{"formula": "Zn2Sn2Sb3P", "sg": "C2", "case": "temperature: 600, bands: hse06, doping: 19", "xc": "r2SCAN's bands fitted to HSE06's (with spin-orbit coupling)", "band gap of the bands used, in HSE06 with spin-orbit coupling, negative for an overlap [eV]": 0.47}